{"compound": "ordered LaGa0.5Al0.5O3(10-14)", "space_group": "R-3", "method": "r2SCAN", "surface energy [J m⁻²]": 1.32}
{"compound": "minium (Pb3O4)", "system": "(110) facet, Pb-terminated, with O beneath", "method": "r2SCAN", "surface energy [J m⁻²]": 0.29}
{"compound": "Ba3NF3", "space_group": "P21/m", "system": "(10-1) surface", "method": "r2SCAN", "surface energy [J m⁻²]": 0.25}
{"compound": "BaSn3S4(010)", "space_group": "P21/c", "method": "r2SCAN+rVV10", "surface energy [J m⁻²]": 0.33}
{"compound": "LiCu2VO4", "space_group": "Pmn21", "system": "(010) surface", "method": "r2SCAN", "surface energy [J m⁻²]": 0.49}
{"compound": "Ti3Co3BeB2", "space_group": "P-62m", "system": "(11-21) surface, no spin", "method": "PBEsol", "surface energy [J m⁻²]": 3.02}
{"compound": "NiCu3(11-20)", "space_group": "R-3m", "system": "film thickness 5.0 Å", "method": "PET-OMat-S (machine-learned potential)", "surface energy [J m⁻²]": 1.91}
{"compound": "ErTaIr6", "space_group": "P4/mmm", "system": "(001) surface", "method": "r2SCAN", "surface energy [J m⁻²]": 2.56}
{"compound": "Ti3TaC4(100)", "space_group": "Pm-3m", "method": "r2SCAN", "surface energy [J m⁻²]": 1.75}
{"compound": "pyrite-type MnSe2(100)", "system": "Se-terminated, with Mn beneath", "method": "r2SCAN", "surface energy [J m⁻²]": 0.35}
{"compound": "Pd5S2(100)", "space_group": "C2/c", "method": "r2SCAN", "surface energy [J m⁻²]": 0.70}
{"compound": "Zr4NiGe(001)", "space_group": "I422", "system": "non-spin-polarized", "method": "PBEsol", "surface energy [J m⁻²]": 1.95}
{"compound": "Pt2PdCu3(110)", "space_group": "P4/mmm", "system": "film thickness 7.7 Å", "method": "PBEsol", "surface energy [J m⁻²]": 2.01}
{"compound": "TiNb4Ge3", "space_group": "I4/mcm", "system": "(101) surface, 4.5 Å film", "method": "HSE06", "remark": "doubtful: it includes the strain energy of another functional's geometry", "surface energy [J m⁻²]": 1.97}
{"compound": "LiGa2(10-13)", "space_group": "P63/mmc", "method": "r2SCAN", "surface energy [J m⁻²]": 0.62}
{"compound": "RbNaZn3O4(001)", "space_group": "Cm", "method": "r2SCAN", "surface energy [J m⁻²]": 0.60}